TmIn3 (space group Pm-3m) by DFT-r2SCAN → unscreened plasma frequency 6.66 eV, root mean square (RMS) electron velocity on the Fermi surface 9.24 ×10⁵ m/s, ρ$_{0λ}$ product 11.1 ×10⁻¹⁶ Ω m²